Calculated properties

CoCl$_3$ (cobalt(III) chloride) (No. 162) by G0W0+BSE -> reflectance at 589 nm 14.10 %, refractive index at 589 nm 2.202
SrAuAs (No. 194) by AM05 -> reflectance at 589 nm 49.57 %, refractive index at 589 nm 3.842, extinction coefficient at 589 nm 2.651, refractive index at 193 nm 1.607, extinction coefficient at 193 nm 1.581
CaTiSe3 (Pm-3m) by r2SCAN+rVV10 -> reflectance at 589 nm 62.77 %, refractive index at 589 nm 2.037, extinction coefficient at 589 nm 3.559, refractive index at 193 nm 1.654, extinction coefficient at 193 nm 1.139
PdRuSi$_2$ (No. 99) by r2SCAN -> reflectance at 589 nm 49.86 %, refractive index at 589 nm 3.796, extinction coefficient at 589 nm 2.698, refractive index at 193 nm 2.281, extinction coefficient at 193 nm 2.355
NbIr (No. 123), +1% uniaxial strain along [001] by LDA -> reflectance at 589 nm 60.16 %, refractive index at 589 nm 4.633, extinction coefficient at 589 nm 3.846, refractive index at 193 nm 1.167, extinction coefficient at 193 nm 2.650
Cr$_8$InGa (No. 85), 2 + 2 superlattice by r2SCAN-L -> reflectance at 589 nm 64.78 %, refractive index at 589 nm 4.859, extinction coefficient at 589 nm 4.568, refractive index at 193 nm 1.533, extinction coefficient at 193 nm 2.444
CuS (copper monosulfide) (No. 160) by PBEsol -> reflectance at 589 nm 84.09 %, refractive index at 589 nm 0.215, extinction coefficient at 589 nm 1.981, refractive index at 193 nm 2.072, extinction coefficient at 193 nm 1.718
TlAgMnSnCl$_6$ (No. 146), on the lattice of TlAgMnSnBr6 by r2SCAN -> reflectance at 589 nm 11.83 %, refractive index at 589 nm 2.049, extinction coefficient at 589 nm 0.000, refractive index at 193 nm 1.908, extinction coefficient at 193 nm 1.224
SrP3 (C2/m), at 3 GPa by PBEsol -> reflectance at 589 nm 40.87 %, refractive index at 589 nm 4.196, extinction coefficient at 589 nm 1.177, refractive index at 193 nm 1.798, extinction coefficient at 193 nm 2.496
PbNbO3 (Pm-3m), on the lattice of PbTiO3 by r2SCAN -> reflectance at 589 nm 64.05 %, refractive index at 589 nm 0.367, extinction coefficient at 589 nm 1.487, refractive index at 193 nm 2.576, extinction coefficient at 193 nm 1.717